Computed values

Formula; Space group; Method; Remark; Magnetic moment [μB/formula unit]
cubic BeAl₂S₄; Fd3̄m; r2SCAN; -; 0.00
rhombohedral ZrTiFeAl₃; R3m; PBEsol; another spin order may be lower; 1.39
double perovskite Sr₂CuTeO₆; -; PBEsol; other calculations of this phase find no net moment; 1.0
cubic Ag₂IrGa; Fm3̄m; r2SCAN; -; 0.00